Calculated properties

compound  space group  functional  result
FeNi2Pt intermetallic  Pmmm  DFT-PBEsol  cell volume 47.74 Å³; number of atoms in the cell 4
lithium nickel niobium oxide LiNi3NbO6  C2  r2SCAN+U  unit cell volume (22 atoms) 218.2 Å³
VCr14Fe intermetallic  Cmmm  DFT-r2SCAN  unit cell volume 413.4 Å³; number of formula units Z 2
nickel iron chloride Ni2FeCl7  P1  r2SCAN+rVV10  volume of the unit cell (Z = 2) 416.4 Å³
K2RhS2  Immm  DFT-r2SCAN  conventional cell volume (10 atoms) 240.9 Å³; volume per atom 24.09 Å³
C14H26CdN2O12  P-1  r2SCAN+rVV10  cell volume (55 atoms) 487.8 Å³
strontium gold copper germanide SrAu2CuGe  Imm2  r2SCAN+SOC  unit cell volume (10 atoms) 207.5 Å³
InSbF6  R-3  DFT-r2SCAN  unit-cell volume (hexagonal axes, Z = 3) 394.8 Å³; volume per atom 16.45 Å³
spinel trizirconium tetranitride  -  DFT-PBE  volume of the conventional unit cell (56 atoms) 769.5 Å³
NaCuMnSe2  P3m1  r2SCAN+rVV10  cell volume V (5 atoms) 101.5 Å³
KTaO3 (potassium metatantalate)  Cmmm  DFT-PBEsol  unit cell volume (20 atoms) 266.2 Å³; volume per atom 13.31 Å³
BaCaMg4As4  Cmme  DFT-HSE06  unit cell volume 979.4 Å³; number of formula units Z 4
BiSb3S3Te3  Pm  r2SCAN+D3(BJ)  unit cell volume (Z = 1) 299.9 Å³
LuSH  P4/nmm  r2SCAN+rVV10  conventional cell volume 85.52 Å³; number of atoms in the cell 6
ScHfCo4 intermetallic  F-43m  SevenNet-0 (machine-learned potential)  unit cell volume (24 atoms) 322.7 Å³
beryllium mercury zinc telluride BeHg2Zn2Te5  R3m  r2SCAN+D3(BJ)  unit cell volume (hexagonal axes, 30 atoms) 884.1 Å³
BiCdO2Cl  I4mm  r2SCAN+rVV10  unit cell volume (Z = 2) 176.6 Å³
HfSe2O8  Pnma  DFT-r2SCAN  unit cell volume (44 atoms) 571.6 Å³; volume per atom 12.99 Å³
ThOs2Si2  I4/mmm  PET-OMat-S (machine-learned potential)  conventional cell volume 175.7 Å³; number of atoms in the cell 10; volume per atom 17.57 Å³
Al2Cu intermetallic  Immm  PET-MAD-S 1.6 (machine-learned potential)  volume of the conventional unit cell (Z = 2) 84.94 Å³; volume per atom 14.16 Å³
Pd2BaPSb  P4mm  MACE-MPA-0 (machine-learned potential)  conventional cell volume 118.0 Å³; number of formula units Z 1; volume per atom 23.60 Å³
scandium silver antimonide ScAg3Sb2  P4/nmm  r2SCAN+rVV10  unit cell volume 988.8 Å³; number of formula units Z 8
CuFeSe2 (copper iron diselenide)  P-42m  BLYP  volume of the conventional unit cell 188.6 Å³; number of atoms in the cell 8
Cu3Hg3P4  P-43m  PET-OMAD-S (machine-learned potential)  cell volume V 188.3 Å³; number of atoms in the cell 10
calcium scandium palladium arsenide CaScPd2As2  P-3m1  DFT-PBEsol  volume of the conventional unit cell (Z = 1) 111.5 Å³
iridium nitride Ir4N  Pm-3m  DFT-r2SCAN  unit-cell volume 66.67 Å³; number of formula units Z 1; volume per atom 13.33 Å³
La3FeO5  P63mc  r2SCAN+U  unit cell volume (Z = 2) 316.3 Å³; volume per atom 17.57 Å³
IrRhZnGa intermetallic  F-43m  AM05  cell volume 212.9 Å³; number of formula units Z 4
strontium tungsten oxide SrW2O6  C2/m  DFT (LDA)  unit cell volume 242.6 Å³; number of atoms in the cell 18
CrIr3 intermetallic  Pm-3m  DFT-r2SCAN  volume of the unit cell 55.41 Å³; number of atoms in the cell 4; volume per atom 13.85 Å³
Au2CuIn intermetallic  I4/mmm  MS1  volume of the unit cell 132.1 Å³; number of atoms in the cell 8; volume per atom 16.51 Å³
Ti4Ru3 intermetallic  R-3  DFT-r2SCAN  unit-cell volume (hexagonal axes, 42 atoms) 616.5 Å³; volume per atom 14.68 Å³